Compound, Symmetry, Case, Functional, Magnetic moment [μB/atom]
ordered Mg₀.₈Hg₀.₂S, I4/m, -, r2SCAN, 0.00
magnesium iron phosphide MgFe₃P₂, C2/m, -, r2SCAN, 0.01
thallium cobalt plutonium sulfide TlCoPuS₃, P2₁/m, -, r2SCAN, 0.00
lanthanum manganese titanium oxide La₄Mn₃TiO₁₂, P-1, -, r2SCAN+U, 0.65
plutonium palladium silicide PuPd₂Si₂, I4/mmm, under biaxial strain of +0.8% in the (110) plane, LDA+SOC, 0.00
Ca₂Mg₁₂Mn₄Rh₉Pd₈, P-3m1, -, r2SCAN, 0.00
KCo2ScF8, C2/m, -, r2SCAN+U, 0.00
Co-Ni compound Co₅Ni, P-62m, -, r2SCAN, 1.58
iridium silicide Ir₁₆Si₃₁, I-43m, -, r2SCAN, 0.00
ZrNbFe4, P-3m1, -, r2SCAN, 1.35
cobalt zinc nitride Co₃ZnN, Pm-3m, -, r2SCAN, 0.71
InGaCuO4, R3m, -, r2SCAN, 0.14